Task: estimate the HSE06+SOC result for tetragonal Ga2CuAgSe4 (I-4, no. 82).
Answer: a-axis Seebeck coefficient αa (undoped, T = 900 K) -528 μV K⁻¹ and thermopower S (undoped, c direction, 900 K) -510 μV K⁻¹

Task: estimate the HSE06+SOC result for rhombohedral Bi2CaSe4 (R-3m, no. 166).
Answer: a-axis Seebeck coefficient αa (undoped, T = 300 K) -417 μV K⁻¹, a-axis Seebeck coefficient αa (undoped, T = 600 K) -243 μV K⁻¹, a-axis Seebeck coefficient αa (undoped, T = 900 K) -181 μV K⁻¹, thermopower S (undoped, c direction, 300 K) -148 μV K⁻¹ and thermopower S (undoped, c direction, 600 K) -158 μV K⁻¹

Q: What does r2SCAN+SOC give for orthorhombic Sn2BaO3 (Imma, no. 74) (remark: The undoped crystal's own electrons and holes change the coefficient by 10 μV/K or more up to 10¹⁸ per cm³ at 900 K, and the second set's often at heavier doping and lower temperature too. Those values hang on the gap, and on giving electrons and holes the same relaxation time. r2SCAN usually makes a gap too narrow. HSE06 gives these bands a gap of 1.28 eV)?
A: The a-axis Seebeck coefficient αa (undoped, T = 600 K) is -437 μV K⁻¹, the a-axis Seebeck coefficient αa (undoped, T = 900 K) is -318 μV K⁻¹, the Seebeck coefficient Sb of the undoped material at 600 K is 915 μV K⁻¹, the Seebeck coefficient Sb of the undoped material at 900 K is 671 μV K⁻¹, the thermopower S (undoped, c direction, 600 K) is -632 μV K⁻¹ and the thermopower S (undoped, c direction, 900 K) is -480 μV K⁻¹.

Task: estimate the r2SCAN+SOC result for monoclinic Sm4N2S3 (C2/m, no. 12).
Answer: intrinsic Seebeck coefficient at 900 K -9 μV K⁻¹

Q: What does r2SCAN+SOC give for rhombohedral Zn5TeSe4 (R3m, no. 160) (remark: The undoped crystal's own electrons and holes change the coefficient by 10 μV/K or more up to 10¹⁸ per cm³ at 900 K, and the second set's often at heavier doping and lower temperature too. Those values hang on the gap, and on giving electrons and holes the same relaxation time. r2SCAN usually makes a gap too narrow. HSE06 gives these bands a gap of 1.17 eV)?
A: The a-axis Seebeck coefficient αa (undoped, T = 600 K) is -179 μV K⁻¹, the a-axis Seebeck coefficient αa (undoped, T = 900 K) is -145 μV K⁻¹, the thermopower S (undoped, c direction, 600 K) is -713 μV K⁻¹ and the thermopower S (undoped, c direction, 900 K) is -521 μV K⁻¹.

Task: estimate the r2SCAN+SOC result for monoclinic ScSi4B18C (C2/m, no. 12) (remark: The undoped crystal's own electrons and holes change the coefficient by 10 μV/K or more up to 10¹⁸ per cm³ at 900 K, and the second set's often at heavier doping and lower temperature too. Those values hang on the gap, and on giving electrons and holes the same relaxation time. r2SCAN usually makes a gap too narrow).
Answer: intrinsic thermopower along the most conductive direction at 600 K 127 μV K⁻¹, intrinsic thermopower along the most conductive direction at 900 K 58 μV K⁻¹, intrinsic thermopower along the second most conductive direction at 600 K 299 μV K⁻¹, intrinsic thermopower along the second most conductive direction at 900 K 237 μV K⁻¹, thermopower S at 600 K (undoped, direction of third-highest electrical conductivity) 84 μV K⁻¹ and thermopower S at 900 K (undoped, direction of third-highest electrical conductivity) 162 μV K⁻¹

Task: estimate the r2SCAN+SOC result for Cu2InAlTe4 (I-42m) (remark: The undoped crystal's own electrons and holes change the coefficient by 10 μV/K or more up to 10¹⁸ per cm³ at 600 K and up to 10¹⁹ at 900 K, and the second set's often at heavier doping and lower temperature too. Those values, of which some even have their sign reversed, hang on the gap, and on giving electrons and holes the same relaxation time. r2SCAN usually makes a gap too narrow. HSE06 gives these bands a gap of 1.00 eV).
Answer: intrinsic Seebeck coefficient at 300 K -366 μV K⁻¹, intrinsic Seebeck coefficient at 600 K -209 μV K⁻¹ and intrinsic Seebeck coefficient at 900 K -147 μV K⁻¹

Q: What does r2SCAN+SOC give for Hf2ZrNi4Sb4 (I-42m) (remark: The undoped crystal's own electrons and holes change the coefficient by 10 μV/K or more up to 10¹⁸ per cm³ at 600 K and up to 10¹⁹ at 900 K, and the second set's often at heavier doping and lower temperature too. Those values, of which some even have their sign reversed, hang on the gap, and on giving electrons and holes the same relaxation time. HSE06 gives these bands a gap of 0.87 eV)?
A: The a-axis Seebeck coefficient αa (undoped, T = 600 K) is 152 μV K⁻¹, the a-axis Seebeck coefficient αa (undoped, T = 900 K) is -19 μV K⁻¹, the thermopower S (undoped, c direction, 600 K) is -414 μV K⁻¹ and the thermopower S (undoped, c direction, 900 K) is -285 μV K⁻¹.

Task: estimate the r2SCAN+SOC result for AgNbS3 (Cmcm) (remark: The undoped crystal's own electrons and holes change the coefficient by 10 μV/K or more up to 10¹⁹ per cm³ at 300 K, up to 10²⁰ at 600 K and up to 10²⁰ at 900 K, and the second set's often at heavier doping and lower temperature too. Those values hang on the overlap, and on giving electrons and holes the same relaxation time. r2SCAN can close a real gap. HSE06 gives these bands a gap of 0.29 eV).
Answer: thermopower S (undoped, c direction, 300 K) 37 μV K⁻¹, thermopower S (undoped, c direction, 600 K) 45 μV K⁻¹ and thermopower S (undoped, c direction, 900 K) 50 μV K⁻¹

Q: What does DFT-HSE06 give for hexagonal Ir3DyB2 (P6/mmm, no. 191)?
A: The a-axis Seebeck coefficient αa (undoped, T = 300 K) is -5 μV K⁻¹, the a-axis Seebeck coefficient αa (undoped, T = 600 K) is -10 μV K⁻¹, the a-axis Seebeck coefficient αa (undoped, T = 900 K) is -14 μV K⁻¹, the thermopower S (undoped, c direction, 300 K) is -7 μV K⁻¹, the thermopower S (undoped, c direction, 600 K) is -14 μV K⁻¹ and the thermopower S (undoped, c direction, 900 K) is -19 μV K⁻¹.

Q: What does r2SCAN+SOC give for cubic Si (Ia-3, no. 206) (remark: The undoped crystal's own electrons and holes change the coefficient by 10 μV/K or more up to 10²⁰ per cm³ at 300 K, up to 10²⁰ at 600 K and up to 10²⁰ at 900 K, and the second set's often at heavier doping and lower temperature too. Those values, of which some even have their sign reversed, hang on the overlap, and on giving electrons and holes the same relaxation time. r2SCAN can close a real gap. HSE06 gives these bands no gap)?
A: The intrinsic Seebeck coefficient at 300 K is -21 μV K⁻¹, the intrinsic Seebeck coefficient at 600 K is -4 μV K⁻¹ and the intrinsic Seebeck coefficient at 900 K is -18 μV K⁻¹.

Task: estimate the r2SCAN+SOC result for orthorhombic SnHgAg2Se2S2 (Fmm2, no. 42) (remark: The undoped crystal's own electrons and holes change the coefficient by 10 μV/K or more up to 10¹⁹ per cm³ at 300 K, up to 10²⁰ at 600 K and up to 10²⁰ at 900 K, and the second set's often at heavier doping and lower temperature too. Those values, of which some even have their sign reversed, hang on the gap, and on giving electrons and holes the same relaxation time. r2SCAN usually makes a gap too narrow. HSE06 gives these bands a gap of 0.59 eV).
Answer: thermopower S (undoped, c direction, 300 K) -101 μV K⁻¹, thermopower S (undoped, c direction, 600 K) -85 μV K⁻¹ and thermopower S (undoped, c direction, 900 K) -78 μV K⁻¹

Q: What does HSE06+SOC give for MgGeSe2 (P-3m1)?
A: The intrinsic Seebeck coefficient at 900 K is -340 μV K⁻¹.